DFT results

monoclinic Ni₂CuAuTe₈ (C2/m) | PBEsol+DMFT | electronic heat capacity coefficient γ: 17.75 mJ/(mol K²)
monoclinic diarsenic triselenide (As2Se3) (C2/m) | a learned potential, harmonic, at constant volume, without any electrons' part, on a structure that the potential relaxed and DFT didn't | harmonic heat capacity at 298 K by a learned potential: 119.5 J/(mol K); vs lab value: As2Se3 (P21/c): heat capacity = 123 J/(mol K) (300 K, crystalline)
tetragonal ZrTa₂N (P4/nmm) | r²SCAN, harmonic | ratio of the lowest phonon gap's upper edge to its lower (1 if there is no gap) by r2SCAN: 1.91 | zero-point energy by r2SCAN: 43.7 meV per atom | vibrational entropy at 298 K by r2SCAN: 113.6 J/(mol K)
orthorhombic Cu₉Ta₁₆O₄₈ (Fmmm) | r2SCAN | energy above hull: 4 meV/atom | cohesive energy: 6.63 eV/atom | states at Fermi level: 0.20 per eV per atom | unenhanced Sommerfeld coefficient: 34.3 mJ/(mol K²) | density: 8.24 g/cm³ | formation energy with spin-orbit coupling: -2.533 eV/atom